According to r2SCAN's bands fitted to HSE06's (with spin-orbit coupling), Ga4SnSb2Se (I-4) (temperature: 600, bands: hse06, doping: 19) has a signed HSE06+SOC energy gap of the underlying bands (negative = overlap) of 0.36 eV.